DFT (PBEsol) gives MgSc in R-3m a unit cell volume (hexagonal axes, Z = 3) of 139.9 Å³.
vdW-DF-C09 predicts that Ruddlesden–Popper Cs3Cd2Cl7 has a conventional cell volume of 712.9 Å³ and a number of formula units Z of 2.
hybrid DFT (HSE06) gives CuGa2O2(PO4) in C2/c a unit-cell volume (Z = 4) of 763.6 Å³.
BEEF-vdW predicts that Sc4Ag2MgAl in R-3m has a unit cell volume (hexagonal axes) of 506.4 Å³ and a number of atoms in the cell of 24.
DFT (r2SCAN) predicts that InGa2As2Sb in I-4m2 has a conventional cell volume (12 atoms) of 320.0 Å³.
DFT (LDA) gives TlIrS2 in P63/mmc a volume of the conventional unit cell of 155.3 Å³ and a number of atoms in the cell of 8.
DFT (PBEsol) predicts that Pb2SnS3 in I4/mmm has a unit cell volume (12 atoms) of 300.1 Å³ and a volume per atom of 25.01 Å³.
PET-OMAD-S (machine-learned potential) gives RuPdZn2 in P4/mmm a cell volume V (4 atoms) of 53.44 Å³ and a volume per atom of 13.36 Å³.